At the DFT (r2SCAN) level, the (100) surface of Hf2In4Ga (P4/mbm) shows a surface energy of 1.28 J/m2. According to DFT (r2SCAN), antiperovskite Ho3InN has a colour CIELAB (L*) of 79, a colour CIELAB (a*) of -2, a colour CIELAB (b*) of 6 and a colour CIELAB (C*) of 6. According to RPBE, the (001) surface of NbMo (Cmmm) (slab: large) has an adsorption energy of N by RPBE of -1.54 eV. According to DFT (r2SCAN), ScCrRh4In2 (P4/mmm) has a nearest neighbours (Cr–Rh) of 2.71 Å, a nearest neighbours (Rh–In) of 2.71 Å and a nearest neighbours (Sc–Rh) of 2.76 Å. According to HSE06 + spin-orbit coupling, Al0.1875Ga0.8125N/Al0.6875Ga0.3125N on Al0.1875Ga0.8125N(10−10) has an electron barrier from the first layer into the second of 0.520 eV, a computed first layer's gap of 3.62 eV and a computed second layer's gap of 4.41 eV. According to DFT (r2SCAN), Ni6Rh2Pt (C2/m) has an electrons per atom (filled shells, Ni 3d) of 8.7, a band centre from the Fermi level (filled shells, Ni 3d) of -2.29 eV, an electrons per atom (filled shells, Rh 4d) of 8.3, a band centre from the Fermi level (filled shells, Rh 4d) of -3.03 eV, an electrons per atom (filled shells, Pt 5d) of 9.0 and a band centre from the Fermi level (filled shells, Pt 5d) of -3.88 eV. At the r2SCAN+rVV10 level, Y8As3Te4Se (R-3m) shows a mean Bader charge (Y) of 1.71 e, a mean Bader charge (As) of -2.07 e, a mean Bader charge (Te) of -1.45 e and a mean Bader charge (Se) of -1.66 e. According to r2SCAN+rVV10 shifted to the HSE06 gap, RbPu2Br6 (P-31m) has a computed onset above band gap of 0.00 eV, an onset of direct absorption at 10 per μm of 0.65 eV and a direct absorption at 589 nm of 0.33 per μm. At the DFT (r2SCAN) level, YZrSbO6 (P-31c) shows an electron mass (in the ab plane) of 0.86 m_e and an electron mass (along c) of 2.4 m_e. At the DFT (r2SCAN) level, Sr3HoRhO6 (R-3c) shows a rms displacement along one axis at 0 K (Sr) of 0.038 Å, a rms displacement along one axis at 0 K (Ho) of 0.029 Å, a rms displacement along one axis at 0 K (Rh) of 0.030 Å and a rms displacement along one axis at 0 K (O) of 0.056 Å. In the lab, TeO2 (P41212) shows a refractive index of 2.27 (at 633 nm). At the rev-vdW-DF2 level, TeO2 (Pmc21) shows an onset of strong absorption (10 per μm) of 3.422 eV, a reflectance at 589 nm of 19.98 %, a refractive index at 589 nm of 2.616, an extinction coefficient at 589 nm of 0.000, a refractive index at 193 nm of 1.780 and an extinction coefficient at 193 nm of 1.815. At the DFT (r2SCAN) level, ordered Mg0.5Hg0.25Cd0.25S (I-42m) shows a mean on site force constant (Mg) of 109 N/m, a mean on site force constant (Hg) of 70 N/m, a mean on site force constant (Cd) of 97 N/m and a mean on site force constant (S) of 123 N/m. According to PBEsol+DMFT, CrRu2Pb (R-3m) has a largest lasting moment of a d shell in the paramagnet of 2.863 μB and a largest instantaneous moment of a d shell of 3.217 μB. According to r2SCAN+rVV10 with HSE06 band edges, the Ti2CCl2/ML antimonene contact (remark: this method failed a lab check: a barrier's change between two contacts, against spectra) has an electron barrier of 1.013 eV and a hole barrier of 0.457 eV. According to r2SCAN shifted to the HSE06 gap, CuBeGaSe3 (Cm) has a computed onset above band gap of 0.28 eV, an onset of direct absorption at 10 per μm of 3.00 eV, a direct absorption at 589 nm of 1.1 per μm and an efficiency of an ideal solar cell 0.5 μm thick by direct absorption of 20.9 %. At the DFT (r2SCAN) level, Zr2C (Pnma) shows a mean Bader charge (Zr) of 1.18 e and a mean Bader charge (C) of -2.36 e. According to r2SCAN shifted to the HSE06 gap, BiInO3 (Pcca) has a computed onset above band gap of 0.52 eV, an onset of direct absorption at 10 per μm of 4.00 eV, a direct absorption at 589 nm of 0.00 per μm and an efficiency of an ideal solar cell 0.5 μm thick by direct absorption of 3.4 %. At the r2SCAN+U+rVV10 level, NaAg2CrBr6 (R3) shows a site moments (Cr) of 2.93 μB. At the DFT (r2SCAN) level, Sr5In2 (Ibam) shows an interband ε2 (3 eV) of 6.2 and an interband ε2 (5 eV) of 2.6. At the DFT (r2SCAN) level, Ca2SnRuO6 (P21/c) shows a nearest neighbours (Ru–O) of 1.97 Å, a nearest neighbours (Sn–O) of 2.05 Å and a nearest neighbours (Ca–O) of 2.30 Å. At the DFT (r2SCAN) level, CsZrF5 (P4/mmm) shows a quadrupole coupling size (Zr) of 68.5 MHz and a highest NQR line (Zr) of 20.5 MHz. According to r2SCAN+U, CrF3 (Cmcm) has a shear modulus of 44 GPa and a Young's modulus of 100 GPa. At the DFT (r2SCAN) level, La2PtCuGe2 (P-6m2) shows a volume of 22.7 Å³/atom. At the r2SCAN+rVV10 level, melt-quenched amorphous Si0.672N0.328:H (36 at.% H, mass density 2.066 g cm⁻³) (remark: a learned potential made the glass; this method failed its lab check; its conductivities tend to be low) shows a Allen-Feldman thermal conductivity (600 K) of 0.687 W/(m K).